First-principles data

Q: What does r²SCAN give for α-cristobalite GaPO4?
A: The ε(0) is 4.7.
Measurements on GaPO4 (low-temperature form, point group 32, P3121) find a static permittivity of 5.8 (single crystal, along a, 298 K, clamped).

Task: estimate the MS0 result for trigonal Rb3Na3Cd6AsP5 (P31m, no. 157).
Answer: reciprocal of the direction-averaged inverse hole effective mass 0.114 mₑ

Task: estimate the GGA-PBEsol result for SrPtSe6 (P-1).
Answer: me* 0.33 mₑ

Q: What does r²SCAN give for the (12-32) facet of rhombohedral Li2Ca2Cu3Zn12 (R-3m, no. 166)?
A: The surface energy is 1.17 J m-2.

Task: estimate the r²SCAN result for tetragonal ordered Mg2.5Zn0.5In (I4/mmm, no. 139).
Answer: bulk modulus 46 GPa

Task: estimate the r2SCAN+rVV10 shifted to the HSE06 gap result for rhombohedral RbLaS2 (R-3m, no. 166).
Answer: refractive index n (λ → ∞) 2.12, high-frequency dielectric constant 4.48, real part of the complex refractive index at 589 nm 2.21, long-wavelength birefringence 0.104, birefringence Δn at 589 nm 0.127 and νd 15

Q: What does r2SCAN with HSE06 band edges give for the point defect Sn_In in tetragonal ordered CuIn0.5Al0.5S2 (I-4, no. 82)?
A: The N_unpaired (q = +1) is 0.00, the N_unpaired (q = 0) is 1 and the N_unpaired (q = -1) is 0.00.

Task: estimate the r²SCAN result for tetragonal CaAu4Cd2 (I4/mmm, no. 139).
Answer: spectral reflectance R(λ) at 450 nm 66 %, spectral reflectance R(λ) at 550 nm 75 %, spectral reflectance R(λ) at 633 nm 71 % and spectral reflectance R(λ) at 650 nm 70 %

Q: What does r2SCAN+rVV10 give for monoclinic BaSrVS4 (P2_1/m, no. 11)?
A: The Ba RMS displacement per axis at 298 K is 0.118 Å, the Sr RMS displacement per axis at 298 K is 0.130 Å, the V RMS displacement per axis at 298 K is 0.105 Å and the S RMS displacement per axis at 298 K is 0.130 Å.

Q: What does r2SCAN+rVV10 give for trigonal Bi4SnSe7 (P-3m1, no. 164)?
A: The EFG Vzz (Sn) is -0.008 ×10²¹ V/m² and the ηQ(Sn) is 0.00.

Q: What does r2SCAN+U give for monoclinic SrCr(PO4)2 (C2/m, no. 12)?
A: The mean net atomic charge of Sr from Bader analysis is 1.73 e, the mean net atomic charge of Cr from Bader analysis is 2.18 e, the mean net atomic charge of P from Bader analysis is 3.88 e and the mean net atomic charge of O from Bader analysis is -1.46 e.

Task: estimate the PBEsol+SOC result for face-centered cubic Mo.
Answer: mean density of states in a window of roughly ±0.2 eV centred on EF 1.248 states/eV per atom

Task: estimate the r²SCAN result for LiAcTeO5 (C2/c).
Answer: electron effective mass at 14° from the a axis 0.47 mₑ, effective mass of electrons along the crystallographic b axis 0.62 mₑ and me* at 14° from the ab-plane normal 0.72 mₑ

Q: What does GGA-PBEsol give for the (331) facet of cubic Mg2RhAg (Fm-3m, no. 225)?
A: The surface energy is 1.32 J m-2.

Task: estimate the MACE-MPA-0 (machine-learned potential) result for SrLa (P4/nmm).
Answer: bulk modulus 21 GPa

Task: estimate the r²SCAN result for Sc4C2Bi (R-3m).
Answer: product of resistivity and electron mean free path along the least favourable axis 99.0 ×10⁻¹⁶ Ω m²

Q: What does r2SCAN+rVV10 give for ZrSn2O4 (C2/m)?
A: The calculated bandgap energy is 1.76 eV.

Task: estimate the r²SCAN result for the (100) facet of A15 Mo3Ir (top layer Mo2Ir, then Mo).
Answer: workfunction 4.86 eV

Q: What does GGA-PBEsol give for PtPbBiO6 (P312) (+1.2% biaxial strain in the (0001) plane) (remark: without LO-TO splitting)?
A: The top zone-centre optical mode is 551 cm-1.

Q: What does r2SCAN with spin–orbit coupling give for tetragonal Li2HgSnSe4 (I-42m, no. 121)?
A: The ΔSO is 0.36 eV, the SOC-induced valence-band spin splitting is 6 meV, the spin-splitting parameter α of the valence band is 0.26 eV Å and the SOC-induced conduction-band spin splitting is 0.00 meV.

Task: estimate the r2SCAN with spin–orbit coupling result for electrons in SrPS4 (P-1).
Answer: S (600 K, doping 1e+18 cm⁻³) -741 μV K⁻¹, S (600 K, doping 1e+19 cm⁻³) -542 μV K⁻¹, S (600 K, doping 1e+20 cm⁻³) -344 μV K⁻¹ and S (600 K, doping 1e+21 cm⁻³) -141 μV K⁻¹

Q: What does r2SCAN+rVV10 give for rhombohedral Rb4Y3HfS8 (R-3m, no. 166)?
A: The V/N is 25.9 Å³/atom.

Task: estimate the r2SCAN+rVV10 result for fergusonite YNbO4 (C2/c, no. 15).
Answer: net magnetization 0.00 Bohr magnetons per atom

Task: estimate the r²SCAN result for Nb2Ni3Ru3 (Pmmm).
Answer: orbital-resolved DOS at EF for Nb 4d (eV⁻¹ per Nb atom) 0.32, orbital-resolved DOS at EF for Ni 3d (eV⁻¹ per Ni atom) 0.61 and orbital-resolved DOS at EF for Ru 4d (eV⁻¹ per Ru atom) 0.83